Simulation summary

We ran rVV10 on a sheet of In3Se4 [R-3m, #166] (number of layers: 2) (remark: doubtful) and found that its cleavage energy is 0.4 J/m².

We ran r2SCAN shifted to the HSE06 gap on NaMoSbO5 [P2_1/c, #14] and found that its refractive index at 589 nm (at 11° from c) is 2.02, its refractive index at 589 nm (along b) is 2.04 and its refractive index at 589 nm (at 23° from a) is 2.05.

We ran r2SCAN+rVV10 shifted to the HSE06 gap on PtHI [Ama2, #40] and found that its calculated onset above band gap is 0.21 eV, its onset of direct absorption at 10 per μm is 2.52 eV, its direct absorption at 589 nm is 0.00 per μm and its efficiency of an ideal solar cell 0.5 μm thick by direct absorption is 14.0 %.

When the (112) surface of RhVO4 [Cmcm] (ending in half a plane of O over half a plane of O and O) is calculated with r2SCAN, the tensile surface stress averaged over directions is 0.1 N/m.

We ran r2SCAN on In5Ga2 [P4/mbm, #127] and found that its states at the Fermi level is 0.43 per eV per atom.

We ran r2SCAN on YMg5 [P6/mmm, #191] and found that its permittivity at 633 nm (ε1) is -12 and its permittivity at 633 nm (ε2) is 26.

We ran v2-sregTM on Cr4Ge2CN [P-3m1] (spins ferromagnetic) and found that its magnetic moment is 0.9 μB per atom.

We ran HSEsol on Sc6GeSe2S3 [C2/m, #12] and found that its density of states within about 0.4 eV of the Fermi level is 0.360 states/eV per atom.

When CoNiPtSi6 [Imm2, #44] is calculated with r2SCAN, the formation energy is -0.4 eV per atom.

We ran r2SCAN on Li5ReN4 [Pmmn, #59] and found that its electrons per atom (filled shells, Re 5d) is 4.3, its band centre from the valence band top (filled shells, Re 5d) is -3.99 eV, its electrons per atom (filled shells, N 2p) is 4.4 and its band centre from the valence band top (filled shells, N 2p) is -1.90 eV.

When Pt3GaB [R32, #155] is calculated with r2SCAN, the nearest neighbours (Pt–B) is 2.16 Å and the nearest neighbours (Pt–Ga) is 2.49 Å.

When amorphous Zr42Hf25Ti25Ta8 oxide is calculated with r2SCAN+rVV10 (remark: a learned potential made the glass; this method failed its lab check; its conductivities tend to be low), the Allen-Feldman thermal conductivity at 300 K is 0.899 W/(m K) and the thermal diffusivity at 300 K is 0.361 mm²/s.

We ran r2SCAN+rVV10 on LiTlSnTe2 [C2/m, #12] and found that its volume is 32 Å³ per atom.

When tetragonal magnesium cobalt hydride is calculated with r2SCAN, the electronic permittivity is 7.02, the ionic permittivity is 10.7, the refractive index is 2.65, the birefringence is 0.378, the reflectance below the gap is 0.204 and the electronic polarisability is 10.2 Å³ per formula unit.

When Sc4Sb2BiP [P-3m1, #164] is calculated with HISS, the density of states within about 0.2 eV of the Fermi level is 0.145 states/eV per atom.

When Ag4MgO6 [R-3m, #166] is calculated with r2SCAN, the field gradient Vzz (Mg) is -0.80 ×10²¹ V/m², the field gradient's asymmetry (Mg) is 0.00, the quadrupole coupling size (Mg) is 3.83 MHz, the highest NQR line (Mg) is 1.15 MHz, the field gradient Vzz (O) is -12.1 ×10²¹ V/m² and the field gradient's asymmetry (O) is 0.58.

We ran r2SCAN and r2SCAN+rVV10 on KAlH4P4O14 [P-1] and found that its electronic permittivity is 2.42, its ionic permittivity is 2.86, its refractive index is 1.55, its birefringence is 0.051, its reflectance below the gap is 0.047 and its electronic polarisability is 20.0 Å³ per formula unit.

We ran r2SCAN+rVV10 with HSE06 band edges on cubic TiN(100) on top of cubic Rb2Te(111) (remark: this method failed a lab check: a barrier's change between two metals on one substrate) and found that its electron barrier is 0.391 eV and its hole barrier is 2.13 eV.

When Nb6RhGa [Pm-3, #200] is calculated with r2SCAN, the volume is 17 Å³ per atom.

When Tl5GaF8 [F-43m, #216] is calculated with r2SCAN, the distance to the next valence band is 0.00 eV.

We ran MACE-MPA-0 (machine-learned potential) on Cu3SeS [R3, #146] and found that its highest zone-centre vibration of the computed cell is 241.2 cm⁻¹ and its energy of mixing from Cu3S2 and Cu3Se2 in the R32 structure is 5.481 meV/atom.

When Zr3GaN [Cmcm, #63] is calculated with HSE06, the volume is 17 Å³ per atom.

When an IrSi/ZnTe(110) Schottky contact is calculated with r2SCAN with HSE06 band edges (remark: this method failed a lab check: a barrier's change between two contacts on one III–V crystal; this method failed a lab check: a barrier's change between two nitrides or other such compounds on Si or Ge), the electron barrier is 1.14 eV and the hole barrier is 0.82 eV.

We ran r2SCAN on amorphous As39Te32Si29 (remark: a learned potential made the glass) and found that its static dielectric constant is 12.849.